DFT results

[r²SCAN+D3(BJ)] GeO₄Zn₂ (Imma): unit cell volume = 583.8 Å³, number of atoms in the cell = 56
[PBE] beta-AgI (P63mc): volume of the conventional unit cell (4 atoms) = 146.7 Å³
[CHGNet 0.3.0 (machine-learned potential)] RhSnPb (Ima2): unit cell volume = 262.1 Å³, number of formula units Z = 4, volume per atom = 21.84 Å³
[r2SCAN] Br₂Cl₂NiRb₂ (Cmmm): unit cell volume = 477.7 Å³, number of formula units Z = 2, volume per atom = 34.12 Å³
[CHGNet 0.3.0 (machine-learned potential)] F₅KMnRb (Pmmm): unit cell volume (8 atoms) = 154.1 Å³
[LDA] AlSb (F-43m): unit cell volume = 227.0 Å³, number of formula units Z = 4, volume per atom = 28.38 Å³
[r2SCAN] C₂Ge₆PbSi₇ (Imm2): cell volume V = 605.5 Å³, number of atoms in the cell = 32
[r2SCAN] Sr3STe2 (I4/mmm): volume of the conventional unit cell = 414.4 Å³, number of atoms in the cell = 12, volume per atom = 34.54 Å³